DFT results

1. Al5PtCo2 (I4/mmm): DFT-PBEsol cell volume V 209.0 Å³, number of atoms in the cell 16
2. Ag3SiS4 (Pmn21): DFT-r2SCAN cell volume V 345.0 Å³, number of atoms in the cell 16, volume per atom 21.56 Å³
3. MgZnW2O8 (P2): PET-OMat-S (machine-learned potential) cell volume V (12 atoms) 138.2 Å³, volume per atom 11.51 Å³
4. PdTe2 (Pa-3): DFT-r2SCAN cell volume V 296.3 Å³, number of formula units Z 4
5. Pt5SnPb (P4/mmm): PET-MAD-S 1.6 (machine-learned potential) cell volume V 127.2 Å³, number of atoms in the cell 7
6. Tl4BS3Br (Cm): DFT-r2SCAN cell volume V 517.9 Å³, number of atoms in the cell 18
7. Hf2ZrSeTe5 (P3m1): optB88-vdW cell volume V (Z = 1) 276.0 Å³
8. Ru2Si (Pnma): SevenNet-l3i5 (machine-learned potential) cell volume V 159.9 Å³, number of atoms in the cell 12
9. Ni6Sn4InBi (Amm2): DFT-r2SCAN cell volume V (Z = 2) 417.4 Å³
10. CaMgAsCl (Pmm2): DFT-PBE cell volume V (4 atoms) 98.97 Å³
11. Cu2Hg2N (P4/mmm): DFT-PBEsol (remark: doubtful: it relaxed to a cell whose proportions differ from the given one's by over 8%) cell volume V (5 atoms) 80.49 Å³
12. Mg2FeRhAs2 (Ibam): DFT-r2SCAN cell volume V (24 atoms) 398.9 Å³